DFT results

DFT (PBEsol) predicts that HfTi$_2$VSi$_4$ (Pmm2) has a volume of the conventional unit cell of 119.2 Å³ and a number of formula units Z of 1.
MS0 gives Be3Hg2ZnS6 (P3m1) a volume of the conventional unit cell (Z = 1) of 223.9 Å³.
DFT (r2SCAN) gives K$_2$P$_2$O$_5$F$_2$ (C2/c) a volume of the conventional unit cell (44 atoms) of 687.3 Å³ and a volume per atom of 15.62 Å³.
PET-MAD-S 1.6 (machine-learned potential) predicts that RbBaF3 (R3c) has a volume of the conventional unit cell (hexagonal axes, 30 atoms) of 704.9 Å³.
DFT (PBEsol) predicts that WRuNi$_2$ (Cmmm) has a volume of the conventional unit cell of 98.91 Å³, a number of atoms in the cell of 8 and a volume per atom of 12.36 Å³.
rigid-ion Morse (force field) gives SrFe$_2$TiO$_6$ (R3) a volume of the conventional unit cell (hexagonal axes, Z = 3) of 341.7 Å³.
DFT (r2SCAN) predicts that WVO$_4$ (I4$_1$md) has a volume of the conventional unit cell of 251.1 Å³, a number of atoms in the cell of 24 and a volume per atom of 10.46 Å³.
r2SCAN-L predicts that Nb3Cu2Al (P4/mmm) has a volume of the conventional unit cell (6 atoms) of 93.13 Å³.